Formula & Symmetry & Theory & Result & lab value \\
\hline
Nb$_2$Te$_3$O$_{11}$ & P2$_1$2$_1$2 & r²SCAN & density-of-states mass of conduction electrons 13 m₀; effective density of states in the conduction band at 300 K 1.2e+21 per cm³; E$_{CB2}$ − E$_{CB1}$ 0.00 eV; hole mass 1.9 m₀; valence band DOS mass 4.9 m₀; effective valence band density of states (300 K) 2.7e+20 per cm³ & - \\
Sr2LaTaN4 & Pmn21 & r²SCAN & density-of-states mass of conduction electrons 1.2 m₀; effective density of states in the conduction band at 300 K 3.1e+19 per cm³; E$_{CB2}$ − E$_{CB1}$ 0.23 eV; hole mass 2.3 m₀; valence band DOS mass 4.2 m₀; effective valence band density of states (300 K) 2.1e+20 per cm³ & - \\
CsLa2AgSe4 & Cmcm & r²SCAN+rVV10 & density-of-states mass of conduction electrons 1.1 m₀; effective density of states in the conduction band at 300 K 2.9e+19 per cm³; E$_{CB2}$ − E$_{CB1}$ 0.00 eV; hole mass 1.5 m₀; valence band DOS mass 2.5 m₀; effective valence band density of states (300 K) 9.7e+19 per cm³ & - \\
SrCaMgAs$_2$ & Cmc2$_1$ & r²SCAN+rVV10 & density-of-states mass of conduction electrons 0.47 m₀; effective density of states in the conduction band at 300 K 8.1e+18 per cm³; E$_{CB2}$ − E$_{CB1}$ 1.19 eV; hole mass 0.45 m₀; valence band DOS mass 0.61 m₀; effective valence band density of states (300 K) 1.2e+19 per cm³ & - \\
CsLuMnO$_3$ & Cmcm & r²SCAN+U & density-of-states mass of conduction electrons 0.52 m₀; effective density of states in the conduction band at 300 K 9.3e+18 per cm³; spacing of the two lowest conduction bands in the spin channel of the CBM 0.66 eV; hole mass 5.0 m₀; valence band DOS mass 10 m₀; effective valence band density of states (300 K) 8.5e+20 per cm³ & - \\
LiYMo$_3$O$_8$ & P3m1 & r²SCAN+U & density-of-states mass of conduction electrons 6.0 m₀; effective density of states in the conduction band at 300 K 3.7e+20 per cm³; spacing of the two lowest conduction bands in the spin channel of the CBM 0.19 eV; hole mass 5.8 m₀; valence band DOS mass 6.5 m₀; effective valence band density of states (300 K) 4.2e+20 per cm³ & - \\
Sr$_2$ScCrO$_6$ & C2/m & r²SCAN+U & density-of-states mass of conduction electrons 1.6 m₀; effective density of states in the conduction band at 300 K 4.9e+19 per cm³; spacing of the two lowest conduction bands in the spin channel of the CBM 0.01 eV; separation between the spin-up and spin-down conduction band minima 1.02 eV; hole mass 2.6 m₀; valence band DOS mass 3.0 m₀ & - \\
ordered LiBaAs$_{0.5}$P$_{0.5}$ & P$\bar{6}$m2 & r²SCAN+rVV10 & density-of-states mass of conduction electrons 1.3 m₀; effective density of states in the conduction band at 300 K 3.7e+19 per cm³; E$_{CB2}$ − E$_{CB1}$ 0.27 eV; hole mass 0.58 m₀; valence band DOS mass 1.1 m₀; effective valence band density of states (300 K) 2.9e+19 per cm³ & - \\
Fr$_3$TcO$_3$ & P2$_1$/m & r²SCAN+rVV10 & density-of-states mass of conduction electrons 1.0 m₀; effective density of states in the conduction band at 300 K 2.5e+19 per cm³; spacing of the two lowest conduction bands in the spin channel of the CBM 0.09 eV; hole mass 11 m₀; valence band DOS mass 9.6 m₀; effective valence band density of states (300 K) 7.5e+20 per cm³ & - \\
Ba$_2$As$_2$O$_5$ & P2$_1$/c & r²SCAN & density-of-states mass of conduction electrons 1.3 m₀; effective density of states in the conduction band at 300 K 3.9e+19 per cm³; E$_{CB2}$ − E$_{CB1}$ 0.60 eV; hole mass 4.9 m₀; valence band DOS mass 5.9 m₀; effective valence band density of states (300 K) 3.6e+20 per cm³ & - \\
rhombohedral LiLaSe₂ & R3̄m, #166 & r²SCAN+rVV10 & density-of-states mass of conduction electrons 1.3 m₀; effective density of states in the conduction band at 300 K 3.6e+19 per cm³; E$_{CB2}$ − E$_{CB1}$ 1.23 eV; hole mass 0.97 m₀; valence band DOS mass 2.0 m₀; effective valence band density of states (300 K) 7.1e+19 per cm³ & - \\
Tl3Ce3HfS8 & R-3m & r²SCAN+rVV10 & density-of-states mass of conduction electrons 0.94 m₀; effective density of states in the conduction band at 300 K 2.3e+19 per cm³; spacing of the two lowest conduction bands in the spin channel of the CBM 0.27 eV; valence band DOS mass 24 m₀; effective valence band density of states (300 K) 3e+21 per cm³; energy separation to the next valence band of the same spin 0.02 eV & - \\
La$_2$SnF$_8$ & C2/m & r²SCAN & density-of-states mass of conduction electrons 3.2 m₀; effective density of states in the conduction band at 300 K 1.4e+20 per cm³; E$_{CB2}$ − E$_{CB1}$ 0.12 eV; hole mass 4.7 m₀; valence band DOS mass 9.9 m₀; effective valence band density of states (300 K) 7.8e+20 per cm³ & - \\
(NH4)2V3O8 & P4bm & r²SCAN+U+rVV10 & density-of-states mass of conduction electrons 8.0 m₀; effective density of states in the conduction band at 300 K 5.6e+20 per cm³; spacing of the two lowest conduction bands in the spin channel of the CBM 0.00 eV; separation between the spin-up and spin-down conduction band minima 0.04 eV; hole mass 8.7 m₀; valence band DOS mass 7.1 m₀ & - \\
alpha-NaCuPO$_4$ & - & r²SCAN & density-of-states mass of conduction electrons 20 m₀; effective density of states in the conduction band at 300 K 2.2e+21 per cm³; spacing of the two lowest conduction bands in the spin channel of the CBM 0.00 eV; hole mass 8.1 m₀; valence band DOS mass 6.6 m₀; effective valence band density of states (300 K) 4.2e+20 per cm³ & - \\
C$_{22}$H$_{28}$I$_4$N$_4$O$_2$PtS$_2$ & P$\bar{1}$ & r²SCAN+rVV10 & density-of-states mass of conduction electrons 2.0 m₀; effective density of states in the conduction band at 300 K 7.1e+19 per cm³; E$_{CB2}$ − E$_{CB1}$ 0.55 eV; hole mass 1.9 m₀; valence band DOS mass 3.8 m₀; effective valence band density of states (300 K) 1.8e+20 per cm³ & - \\
TlGaTeO6 & P-31c & r²SCAN & density-of-states mass of conduction electrons 0.19 m₀; effective density of states in the conduction band at 300 K 2.1e+18 per cm³; E$_{CB2}$ − E$_{CB1}$ 2.54 eV; hole mass 6.2 m₀; valence band DOS mass 19 m₀; effective valence band density of states (300 K) 2.1e+21 per cm³ & - \\
TlBiMgBr6 & P-31c & r²SCAN+rVV10 & density-of-states mass of conduction electrons 3.0 m₀; effective density of states in the conduction band at 300 K 1.3e+20 per cm³; E$_{CB2}$ − E$_{CB1}$ 0.00 eV; hole mass 1.2 m₀; valence band DOS mass 1.1 m₀; effective valence band density of states (300 K) 2.8e+19 per cm³ & - \\
RbPuSiS$_4$ & P$\bar{1}$ & r²SCAN+rVV10 & density-of-states mass of conduction electrons 9.1 m₀; effective density of states in the conduction band at 300 K 6.9e+20 per cm³; spacing of the two lowest conduction bands in the spin channel of the CBM 0.02 eV; separation between the spin-up and spin-down conduction band minima 1.60 eV; hole mass 29 m₀; valence band DOS mass 12 m₀ & - \\
C$_{11}$H$_{11}$N$_3$O & P2$_1$ & r²SCAN+rVV10 & density-of-states mass of conduction electrons 9.7 m₀; effective density of states in the conduction band at 300 K 7.6e+20 per cm³; E$_{CB2}$ − E$_{CB1}$ 0.00 eV; hole mass 21 m₀; valence band DOS mass 13 m₀; effective valence band density of states (300 K) 1.2e+21 per cm³ & - \\
triclinic C₂₂H₁₈CuEr₂N₂O₁₈ & P1̄ & r²SCAN+rVV10 & density-of-states mass of conduction electrons 9.4 m₀; effective density of states in the conduction band at 300 K 7.2e+20 per cm³; spacing of the two lowest conduction bands in the spin channel of the CBM 0.53 eV; separation between the spin-up and spin-down conduction band minima 0.54 eV; hole mass 34 m₀; in-plane hole effective mass 44 m₀ & - \\
Sr5MnFe4O10 & Fmmm & r²SCAN+U & density-of-states mass of conduction electrons 0.31 m₀; effective density of states in the conduction band at 300 K 4.3e+18 per cm³; spacing of the two lowest conduction bands in the spin channel of the CBM 0.16 eV; separation between the spin-up and spin-down conduction band minima 0.04 eV; hole mass 1.2 m₀; valence band DOS mass 3.8 m₀ & - \\
monoclinic Rb₂Ba₂US₆ & C2/m, #12 & r²SCAN+rVV10 & density-of-states mass of conduction electrons 29 m₀; effective density of states in the conduction band at 300 K 4e+21 per cm³; E$_{CB2}$ − E$_{CB1}$ 0.33 eV; hole mass 2.1 m₀; valence band DOS mass 3.8 m₀; effective valence band density of states (300 K) 1.8e+20 per cm³ & - \\
30R-ZnS & R3m & r²SCAN & density-of-states mass of conduction electrons 0.20 m₀; effective density of states in the conduction band at 300 K 2.2e+18 per cm³; E$_{CB2}$ − E$_{CB1}$ 0.22 eV; hole mass 1.2 m₀; valence band DOS mass 1.9 m₀; effective valence band density of states (300 K) 6.7e+19 per cm³ & ZnS (phase not stated): hole mass 0.58 m_e \\
AgPbSbS3 & P21/c & r²SCAN & density-of-states mass of conduction electrons 0.92 m₀; effective density of states in the conduction band at 300 K 2.2e+19 per cm³; E$_{CB2}$ − E$_{CB1}$ 0.00 eV; hole mass 1.1 m₀; valence band DOS mass 1.8 m₀; effective valence band density of states (300 K) 6e+19 per cm³ & - \\
Nb$_3$Br$_7$Cl & P3m1 & r²SCAN+rVV10 & density-of-states mass of conduction electrons 8.2 m₀; effective density of states in the conduction band at 300 K 5.9e+20 per cm³; spacing of the two lowest conduction bands in the spin channel of the CBM 0.21 eV; hole mass 9.1 m₀; valence band DOS mass 10 m₀; effective valence band density of states (300 K) 8.2e+20 per cm³ & - \\
triclinic Tl₂UBr₆ & P1̄, #2 & r²SCAN+rVV10 & density-of-states mass of conduction electrons 5.7 m₀; effective density of states in the conduction band at 300 K 3.5e+20 per cm³; spacing of the two lowest conduction bands in the spin channel of the CBM 0.00 eV; separation between the spin-up and spin-down conduction band minima 0.87 eV; hole mass 9.0 m₀; valence band DOS mass 4.1 m₀ & - \\
Pr$_2$Si$_2$O$_7$ & P2$_1$/c & r²SCAN & density-of-states mass of conduction electrons 0.84 m₀; effective density of states in the conduction band at 300 K 1.9e+19 per cm³; E$_{CB2}$ − E$_{CB1}$ 0.08 eV; hole mass 8.8 m₀; valence band DOS mass 12 m₀; effective valence band density of states (300 K) 1e+21 per cm³ & - \\
Ni$_2$ScAsO$_6$ & R3 & r²SCAN+U & density-of-states mass of conduction electrons 2.2 m₀; effective density of states in the conduction band at 300 K 8.3e+19 per cm³; spacing of the two lowest conduction bands in the spin channel of the CBM 0.33 eV; separation between the spin-up and spin-down conduction band minima 0.15 eV; hole mass 7.0 m₀; valence band DOS mass 11 m₀ & - \\
Li2CdSiO4 & Pmn21 & r²SCAN & density-of-states mass of conduction electrons 0.43 m₀; effective density of states in the conduction band at 300 K 7.2e+18 per cm³; E$_{CB2}$ − E$_{CB1}$ 2.20 eV; hole mass 2.6 m₀; valence band DOS mass 6.8 m₀; effective valence band density of states (300 K) 4.4e+20 per cm³ & - \\
HfFeRhAl & F$\bar{4}$3m & r²SCAN & density-of-states mass of conduction electrons 4.0 m₀; effective density of states in the conduction band at 300 K 2e+20 per cm³; spacing of the two lowest conduction bands in the spin channel of the CBM 0.00 eV; hole mass 0.29 m₀; valence band DOS mass 0.79 m₀; effective valence band density of states (300 K) 1.8e+19 per cm³ & - \\
Zn3I2Cl4 & P-4m2 & r²SCAN+rVV10 & density-of-states mass of conduction electrons 0.38 m₀; effective density of states in the conduction band at 300 K 5.9e+18 per cm³; E$_{CB2}$ − E$_{CB1}$ 0.65 eV; hole mass 0.90 m₀; valence band DOS mass 3.7 m₀; effective valence band density of states (300 K) 1.8e+20 per cm³ & - \\